Calculated properties

Calculations on zinc-blende indium monoantimonide with PBEsol+D3(BJ) yield a unit cell volume of 272.1 Å³ and a number of atoms in the cell of 8.
With PBE+U, we obtain for MnZnTiO4 in P4122 a unit cell volume (28 atoms) of 324.2 Å³.
With r2SCAN+rVV10, we obtain for BiAtBr4 in C2/c a unit cell volume (Z = 4) of 946.8 Å³ and a volume per atom of 39.45 Å³.
With LDA, we obtain for CdSc2S4 (cadmium scandium sulfide) in P1, triclinic a unit cell volume of 341.5 Å³ and a number of atoms in the cell of 14.
Calculations on millerite (nickel sulphide) in R3m, rhombohedral with r2SCAN+rVV10 yield a unit cell volume (hexagonal axes, Z = 9) of 242.1 Å³ and a volume per atom of 13.45 Å³.
Calculations on Cs3PaSe8 (cesium protactinium selenide) in I-42m, tetragonal with r2SCAN+rVV10 yield a unit cell volume of 852.7 Å³, a number of formula units Z of 2 and a volume per atom of 35.53 Å³.
With r2SCAN, we obtain for Y2Zr2O7 in Fd-3m a unit cell volume (Z = 8) of 1155 Å³ and a volume per atom of 13.13 Å³.
Calculations on MoCu intermetallic in R-3m, rhombohedral with PBEsol yield a unit cell volume (hexagonal axes) of 81.77 Å³ and a number of formula units Z of 3.
With MACE-MPA-0 (machine-learned potential), we obtain for Hf2WTiC4 (hafnium tungsten titanium carbide) in C2/m, monoclinic a unit cell volume (16 atoms) of 180.6 Å³ and a volume per atom of 11.29 Å³.
Calculations on Be2TeO in Cm, monoclinic with r2SCAN yield a unit cell volume of 400.4 Å³ and a number of formula units Z of 6.
With PBE+D3(BJ), we obtain for In2Te3 in Imm2 a unit cell volume of 352.6 Å³ and a number of atoms in the cell of 10.
Calculations on sodium bismuth disulfide in R-3m, rhombohedral with MACE-MPA-0 (machine-learned potential) yield a unit cell volume (hexagonal axes, Z = 3) of 293.9 Å³.
With PBEsol, we obtain for lanthanum carbide in Fmmm, orthorhombic a unit cell volume (Z = 4) of 197.8 Å³.
Calculations on Pd3Cd intermetallic in I4/mmm, tetragonal with r2SCAN yield a unit cell volume (8 atoms) of 127.1 Å³.
Calculations on InAlO3 (indium aluminum oxide) in Cmc21, orthorhombic with r2SCAN+D3(BJ) yield a unit cell volume (20 atoms) of 241.6 Å³.
With HSE06, we obtain for Rh2ZnGe (rhodium zinc germanide) in P4/mmm, tetragonal a unit cell volume (4 atoms) of 54.17 Å³.
With optB88-vdW, we obtain for Mo2W2Ge3Si5 in P4mm, tetragonal a unit cell volume of 175.3 Å³ and a number of formula units Z of 1.
Calculations on Ba3IrO5 in Immm with r2SCAN yield a unit cell volume of 300.1 Å³ and a number of atoms in the cell of 18.
With PBE, we obtain for HfSi2Ge3 in Cm, monoclinic a unit cell volume (24 atoms) of 503.8 Å³.
With PBEsol, we obtain for Co3PdPtNi3 intermetallic in Fmmm, orthorhombic a unit cell volume (64 atoms) of 745.0 Å³.
Calculations on double perovskite TiCa2SiO6 with PBEsol yield a unit cell volume (Z = 4) of 404.3 Å³.
Calculations on La2OBr3 in C2/m with r2SCAN+rVV10 yield a unit cell volume (Z = 4) of 673.7 Å³ and a volume per atom of 28.07 Å³.
Calculations on PtHI in Ama2 with r2SCAN+rVV10 yield a unit cell volume (12 atoms) of 256.1 Å³.
With PBEsol, we obtain for AuYSO in Cm, monoclinic a unit cell volume (8 atoms) of 160.3 Å³.
Calculations on cubic CaRuO3 in Pm-3m with r2SCAN yield a unit cell volume (Z = 1) of 58.90 Å³ and a volume per atom of 11.78 Å³.
Calculations on Ag2TeI4 in I4/m, tetragonal with r2SCAN yield a unit cell volume of 521.9 Å³ and a number of atoms in the cell of 14.
With r2SCAN+rVV10, we obtain for titanium diphosphate in Pc, monoclinic a unit cell volume of 540.0 Å³, a number of formula units Z of 4 and a volume per atom of 13.50 Å³.
Calculations on V4MoWO16 (vanadium molybdenum tungsten oxide) in C2, monoclinic with LDA yield a unit cell volume (44 atoms) of 543.3 Å³.
Calculations on double perovskite ScAgCs2Br6 with r2SCAN yield a unit cell volume (Z = 4) of 1337 Å³ and a volume per atom of 33.42 Å³.
With r2SCAN, we obtain for Li3KB4O8 in R-3, rhombohedral a unit cell volume (hexagonal axes) of 1446 Å³ and a number of atoms in the cell of 144.
Calculations on C10H16Cu2I2NP in P-1, triclinic with r2SCAN+rVV10 yield a unit cell volume of 732.8 Å³ and a number of atoms in the cell of 64.
Calculations on Pd2AuGaO5 in P-1 with r2SCAN yield a unit cell volume of 233.3 Å³ and a number of formula units Z of 2.